compound & symmetry & theory & remark & normalized volume derivative of the magnetic moment, (V/M)(dM/dV) & bulk modulus of elasticity [GPa] \\
\hline
B3 Co7 Y2 & P6/mmm, #191 & DFT-r2SCAN & - & 1.08 & 190 \\
tetragonal triiron boride & I-4, #82 & DFT-r2SCAN & - & 0.80 & 203 \\
Cu1 O4 Pt1 & I41md, #109 & DFT-r2SCAN & - & 0.22 & 218 \\
Ba1 Ga1 Mg2 Ni1 & P4/mmm, #123 & DFT-r2SCAN & - & 0.62 & 46.9 \\
Nb7V & I4/mmm & DFT-r2SCAN & - & 3.91 & 162 \\
Fe8Co2Ga & C2/m & DFT-r2SCAN & - & 0.55 & 172 \\
C1 Co1 Er1 & P42/mmc, #131 & DFT-r2SCAN & 4f moments left out & 1.29 & 140 \\
Cr2 Fe1 In1 O8 & C2/m, #12 & r2SCAN+U & - & 0.05 & 81.6 \\